First-principles data

DFT-PBE run on Ti2V2SiGe3 (Fmm2) finished: volume of the conventional unit cell = 486.1 Å³, number of formula units Z = 4
PET-MAD-S 1.6 (machine-learned potential) run on NbZrTa₂Ge₂ (#107) finished: volume of the conventional unit cell (Z = 2) = 214.2 Å³, volume per atom = 17.85 Å³